Computed values

NiAs-type NbS; optB88-vdW; unit-cell volume (4 atoms) 63.07 Å³; volume per atom 15.77 Å³
Al6PN5 in P31m; GGA-PBE; cell volume 143.3 Å³; number of formula units Z 1
Ni3Ti-type HfPd3; HSEsol; unit-cell volume (16 atoms) 245.6 Å³
cobalt manganese nickel oxide CoMnNiO4 in Imma; PBE+U; unit cell volume (28 atoms) 294.3 Å³
indium scandium fluoride InSc2F9 in Cmmm; PET-MAD-S 1.6 (machine-learned potential); unit-cell volume (24 atoms) 403.8 Å³; volume per atom 16.83 Å³
lithium tungsten oxide Li2WO4 in Fd-3m; GGA-PBEsol; volume of the unit cell (56 atoms) 603.1 Å³; volume per atom 10.77 Å³
Ta2PdPt6 in C2/m; r²SCAN; cell volume 280.6 Å³; number of formula units Z 2
WAl4 intermetallic in Cm; r2SCAN0; cell volume V (30 atoms) 470.7 Å³
hcp Tm in P63/mmc; r2SCAN0; volume of the conventional unit cell (2 atoms) 62.08 Å³
ErAuCu4 in F-43m; GGA-PBEsol; cell volume V (24 atoms) 343.6 Å³
ZnSn3O4 in P4mm; r2SCAN+rVV10; volume of the unit cell 271.6 Å³; number of atoms in the cell 16
hafnium aluminum nitride Hf6Al2N in Fm-3m; GGA-PBEsol; unit cell volume 654.5 Å³; number of formula units Z 4
Li3Zn intermetallic in I4/mmm; GGA-PBE; unit-cell volume (8 atoms) 132.3 Å³
TaNb2CN2 in Immm; PET-MAD-S 1.6 (machine-learned potential); cell volume V 132.5 Å³; number of atoms in the cell 12; volume per atom 11.04 Å³
lead oxide Pb6O in P-31c; GGA-PBE; cell volume V (Z = 2) 405.5 Å³
barium aluminum sulfide Ba2Al8S13 in Pm; r²SCAN; volume of the conventional unit cell (23 atoms) 536.6 Å³